DFT results

When Ba₃La₂MoO₉ (#164) is calculated with r²SCAN, the in-plane (ab) electron effective mass is 1.2 m_0 and the electron mass parallel to the c-axis is 2.1 m_0.

When SrCuO₂ (#63) (temperature: 300 K) is calculated with r²SCAN, the lattice thermal conductivity κL is 7.6 W/m·K, the lattice thermal conductivity κ_pure of isotopically pure material is 7.6 W/m·K, the lattice thermal conductivity at a grain size of 100 nm is 4.9 W/m·K, the phononic thermal diffusivity is 3.1 mm²/s, the heat capacity at constant volume (Cv) is 2.45 MJ/(m³ K) and the specific-heat-weighted anharmonic phonon linewidth in percent of frequency is 2.3.